Calculated properties

* KFePO4 (P21/c): r²SCAN+U conduction-band effective mass 12.00 m₀
* CsTiGeI₆ (C2, monoclinic): r²SCAN+U+rVV10 conduction-band effective mass 8.00 m₀
* catangasite (Ca₃Ga₃TaSi₂O₁₄): r2SCAN conduction-band effective mass 0.85 m₀
* CaMgIn₂I₆ (Pm, monoclinic): LDA (remark: doubtful) conduction-band effective mass 0.54 m₀
* NaGaTeS (I212121): r²SCAN+rVV10 conduction-band effective mass 0.27 m₀
* Pb2LaNbO6 (I4/m): HSE06 conduction-band effective mass 0.34 m₀
* InGaWO₆ (P3̄1c, trigonal): r2SCAN conduction-band effective mass 1.50 m₀
* C₈H₁₈N₂O₄ (C2/m, monoclinic): HISS conduction-band effective mass 1.93 m₀
* willemite-II Si₃N₄, +1.5% biaxial strain parallel to (001), zero out-of-plane strain: r2SCAN (remark: doubtful) conduction-band effective mass 0.72 m₀ [expt.: Si3N4 (amorphous): electron mass 0.5 m_e (film, approximate value)]
* K₃AgPb₂O₆ (C2/m, monoclinic): r2SCAN conduction-band effective mass 0.40 m₀
* TlPuSbO6 (Cm): r2SCAN conduction-band effective mass 11.00 m₀
* KCdCl₂Br (P4/mmm, tetragonal): HSE06 conduction-band effective mass 0.24 m₀
* KGeP (R3m, rhombohedral): PBEsol conduction-band effective mass 0.31 m₀
* AgCrSe₂ (P3̄m1, trigonal): r2SCAN conduction-band effective mass 0.33 m₀
* MnNbO4 (Pm): r²SCAN+U conduction-band effective mass 2.50 m₀
* Kr (Fm3̄m, cubic), P = 6 GPa: mBEEF conduction-band effective mass 0.39 m₀ [expt.: Kr (solid, Fm-3m) at ambient pressure: electron mass 0.5 m_e (from Wannier series of methyl iodide impurity, impurity absorption spectra)]